Simulation summary

Crystal  Space group  Method  Remark  Total spin moment per formula unit [μB]
vanadium molybdenum oxide V2MoO8  #31  r2SCAN+rVV10  -  0.00
Ba3GaS4Br  #140  r2SCAN+rVV10  -  0.00
Ca-Y-Ni-Bi compound CaY4Ni2Bi  #140  r2SCAN  -  0.00
Pb16Tm7ScSb8O48  #5  r2SCANh  4f moments left out  0.00